DFT results

| formula | space group | method | result |
|---|---|---|---|
| strontium iridium aluminum silicide (Sr₂Ir₂AlSi) | P4mm | r2SCAN | cell volume 142.3 Å³; number of atoms in the cell 6 |
| lithium scandium hafnium oxide (LiScHf₂O₆) | R3 | r2SCAN | cell volume (hexagonal axes) 350.9 Å³; number of atoms in the cell 30; volume per atom 11.70 Å³ |
| β-cesium chloride | - | PET-MAD-S 1.6 (machine-learned potential) | cell volume 341.2 Å³; number of atoms in the cell 8; volume per atom 42.65 Å³ |
| rock salt tin telluride | Fm3̄m | PBEsol | cell volume 248.9 Å³; number of formula units Z 4 |
| Ca-In-Bi compound Ca₂In₅Bi | Pbam | r2SCAN | cell volume (Z = 2) 428.5 Å³ |
| rubidium lithium arsenide (RbLi₂As) | Fm3̄m | HSE06 | cell volume 345.7 Å³; number of formula units Z 4 |
| CdHfSb | P4/nmm | r2SCAN | cell volume (Z = 2) 140.7 Å³ |
| TiAl2 | P-3m1 | RPBE | cell volume 50.83 Å³; number of atoms in the cell 3; volume per atom 16.94 Å³ |
| Ti-Co-Bi compound Ti₃CoBi | P2₁/m | r2SCAN | cell volume 182.2 Å³; number of atoms in the cell 10 |
| tantalum hafnium carbide (TaHfC₂) | P6̄m2 | RPBE | cell volume (Z = 1) 47.92 Å³ |
| yttrium nickel zinc germanide (Y₂Ni₃ZnGe₄) | P4̄m2 | r2SCAN+rVV10 | cell volume 160.5 Å³; number of formula units Z 1; volume per atom 16.05 Å³ |
| Hf-Ir-Au-In compound HfIrAuIn | F4̄3m | AM05 | cell volume 282.3 Å³; number of formula units Z 4 |
| Mn4TiS8 | C2/m | PBEsol | cell volume 398.8 Å³; number of atoms in the cell 26 |
| lead zinc sulfide (PbZnS₂) | P3m1 | PET-OMat-S (machine-learned potential) | cell volume 108.2 Å³; number of formula units Z 1 |
| digallium pentatelluride | I4/m | PBEsol | cell volume 421.9 Å³; number of formula units Z 2 |
| thallium hafnium tin sulfide (Tl₂HfSnS₅) | Cmc2₁ | r2SCAN+rVV10 | cell volume (36 atoms) 936.4 Å³; volume per atom 26.01 Å³ |